orthorhombic BaPtSn2Tl in Imm2, no. 44 by r2SCAN meta-GGA -> lowest zone-center optical phonon frequency (negative if imaginary) 44.75 cm⁻¹
tetragonal Fe2PtW in P4/mmm, no. 123 by r2SCAN meta-GGA -> W 5d orbital occupancy per atom 5.1, centroid of the occupied W 5d PDOS (EF = 0) -3.13 eV, Fe 3d orbital occupancy per atom 6.7, centroid of the occupied Fe 3d PDOS (EF = 0) -2.81 eV, Pt 5d orbital occupancy per atom 8.8, centroid of the occupied Pt 5d PDOS (EF = 0) -4.66 eV
Ni3Sn4(001) (C2/m) grown on KH(100) (Fm-3m) by r2SCAN+rVV10 (remark: this method failed a lab check: work of separation) -> work of separation 0.62 J m⁻²
Ba2CaAs2 in P21/c by r2SCAN+rVV10 -> hole effective mass at 19° from [101] 2.8 m0, hole effective mass at 9° from [10−1] 3.2 m0, effective mass of holes in the b direction 3.8 m0
trigonal Fe2O9Sr3Te in P-3m1, no. 164 by r2SCAN+U and HSE06 -> ε∞ 4.38, phonon contribution to the static permittivity 23.1, optical refractive index 2.09, double refraction 0.049, reflectivity below the band gap 0.125, optical polarizability 23.5 Å³ per formula unit
YCrCoSi2 in P4/nmm, double counting: fixed, bands: r2scan, kelvin: 600 by r2SCAN+DMFT at 600 K with a fixed double counting, paramagnetic -> PM-state E_gap (DMFT) 0.0 eV, long-time μ_loc (DMFT) 0.96 μ_B
orthorhombic FeHfSi2 in Immm, no. 71 by r2SCAN meta-GGA -> calculated band gap 0.00 eV
rhombohedral Cu4Nb in R-3m, no. 166 by r2SCAN meta-GGA -> mean atomic volume 13.1 Å³/atom
HfTi2SiC4 in P3m1 by DFT (PBEsol) -> lowest zone-center optical phonon frequency (negative if imaginary) 72.45 cm⁻¹
orthorhombic Hf4O in Cmce, no. 64 by r2SCAN meta-GGA -> average Hf Bader charge 0.38 e, average O Bader charge -1.51 e
hexagonal IrZn3 in P6_3/mmc, no. 194 by r2SCAN meta-GGA -> real part of the dielectric function at 633 nm -6.3, ε2 at 633 nm 13
rhombohedral BaCa2Mo2O12Sr3 in R3m, no. 160, electron transport by r2SCAN with spin–orbit coupling -> Seebeck coefficient S at T = 600 K and doping concentration 1e+18 cm⁻³ -712 uV/K, Seebeck coefficient S at T = 600 K and doping concentration 1e+19 cm⁻³ -514 uV/K, Seebeck coefficient S at T = 600 K and doping concentration 1e+20 cm⁻³ -318 uV/K, Seebeck coefficient S at T = 600 K and doping concentration 1e+21 cm⁻³ -134 uV/K